First-principles data

crystal, space group, functional, remark, result
KGeF₃, "P2₁/m, No. 11", GGA-PBEsol, -, unit cell volume (10 atoms) 181.8 Å³
sodium metaborate, "Cmc2₁, No. 36", GGA-PBEsol, -, unit cell volume (Z = 4) 210.6 Å³; volume per atom 13.16 Å³
Na3RhF6, P21/c, r²SCAN, -, unit cell volume (20 atoms) 249.8 Å³
TaNiCo₄, "F-43m, No. 216", r²SCAN, doubtful, unit cell volume 285.7 Å³; number of formula units Z 4
gallium(III) phosphate, "I-4, No. 82", MACE-MPA-0 (machine-learned potential), -, unit cell volume 192.2 Å³; number of atoms in the cell 12; volume per atom 16.02 Å³
NbMo₂N₃, "P-6m2, No. 187", r²SCAN, -, cell volume 123.3 Å³; number of atoms in the cell 12
Te2Se, P1, r2SCAN+rVV10, -, conventional cell volume (9 atoms) 286.8 Å³
PbSi₃CGe₃, "Pmm2, No. 25", r²SCAN, -, conventional cell volume (Z = 1) 162.6 Å³